Computed values

Q: What does r2SCAN with HSE06 band edges give for Si$_{\mathrm{Al}}$ in C54 RuAl$_{2}$?
A: The (+1/0) CTL above the VBM is 0.58 eV and the (+1/0) CTL below the CBM is 0.01 eV.

Task: estimate the r2SCAN with HSE06 band edges result for N$_{\mathrm{O}}$ in kotoite-type trimagnesium diborate (site 4g at 0.25 0.68 0).
Answer: (0/-1) CTL above the VBM 2.95 eV and (0/-1) CTL below the CBM 4.32 eV

Task: estimate the DFT-HSE06 result for C$_{\mathrm{Si}}$ in orthorhombic distrontium silicide.
Answer: (+1/0) CTL above the VBM 0.66 eV and (+1/0) CTL below the CBM 0.16 eV

Task: estimate the DFT-HSE06 result for N$_{\mathrm{O}}$ in NaPbB$_{5}$O$_{9}$ [P2$_{1}$/c] (site 4e at 0.43 0.63 0.73).
Answer: (0/-1) CTL above the VBM 1.53 eV and (0/-1) CTL below the CBM 4.42 eV

Q: What does DFT-r2SCAN give for Si$_{\mathrm{Al}}$ in aluminium arsenide (AlAs) (remark: at or just beyond a band edge in HSE06)?
A: The (+1/-1) CTL above the VBM is 1.92 eV.

Task: estimate the DFT-r2SCAN result for the Mg$_{\mathrm{Ga}}$–O$_{\mathrm{As}}$ pair in gallium monoarsenide (GaAs).
Answer: (0/-1) CTL above the VBM 0.95 eV and (-1/-2) CTL above the VBM 1.04 eV

Q: What does r2SCAN+rVV10 with HSE06 band edges give for interstitial Cl in Rb2PtCl6 [Fm-3m]?
A: The (+1/-1) CTL above the VBM is 1.64 eV and the (+1/-1) CTL below the CBM is 1.52 eV.

Task: estimate the r2SCAN with HSE06 band edges result for Nb$_{\mathrm{Hf}}$ in rutile hafnium(IV) oxide [P4$_{2}$/mnm].
Answer: (0/-1) CTL above the VBM 4.24 eV, (-1/-2) CTL above the VBM 4.91 eV and (-2/-3) CTL above the VBM 5.42 eV

Task: estimate the DFT-HSE06 result for Zn on In's site in Ag2ZnIn2S5 [Cm] (site 2a at 0.81 0 0.8).
Answer: (0/-1) CTL above the VBM 0.11 eV and (0/-1) CTL below the CBM 1.13 eV

Q: What does DD-RSH-CAM give for Si$_{\mathrm{B}}$ in takedaite (tricalcium borate)?
A: The (+1/0) CTL above the VBM is 5.10 eV, the (+1/0) CTL below the CBM is 3.69 eV, the (0/-1) CTL above the VBM is 5.36 eV and the (0/-1) CTL below the CBM is 3.43 eV.

Task: estimate the r2SCAN with HSE06 band edges result for Be on B's site in CuHg2BS4 [I-4] (remark: further charges may be stable).
Answer: (+1/-1) CTL above the VBM 0.06 eV and (+1/-1) CTL below the CBM 1.20 eV

Q: What does r2SCAN with HSE06 band edges give for Ge$_{\mathrm{P}}$ in AlSiP [P3m1] (site 1c at 2/3 1/3 0.42)?
A: The (0/-1) CTL above the VBM is 0.56 eV and the (0/-1) CTL below the CBM is 1.09 eV.

Q: What does DFT-r2SCAN give for the F$_{\mathrm{O}}$–N$_{\mathrm{O}}$ pair in corundum (aluminum(III) oxide) (remark: F_O–N_O(+4) may not be converged; the host may rearrange around F_O–N_O(+4))?
A: The (+4/+3) CTL above the VBM is -0.47 eV.

Task: estimate the DD-RSH-CAM result for Ge on Sb's site in Ba2GeSb4S10 [P42/mbc] (site 8h at 0.13 0.41 0).
Answer: (+1/-1) CTL above the VBM 0.89 eV and (+1/-1) CTL below the CBM 1.25 eV

Q: What does DFT-HSE06 give for C$_{\mathrm{O}}$ in carlfriesite (CaTe$_{3}$O$_{8}$) (site 8f at 0.1 0.24 0.12)?
A: The (+4/+2) CTL above the VBM is 1.08 eV, the (+4/+2) CTL below the CBM is 2.61 eV, the (+2/+1) CTL above the VBM is 2.32 eV and the (+2/+1) CTL below the CBM is 1.38 eV.

Task: estimate the DD-RSH-CAM result for interstitial Be in HgBeSe2 [Pna21] (remark: further charges may be stable).
Answer: (+2/+1) CTL above the VBM 1.79 eV, (+2/+1) CTL below the CBM 0.45 eV, (+1/0) CTL above the VBM 1.86 eV and (+1/0) CTL below the CBM 0.38 eV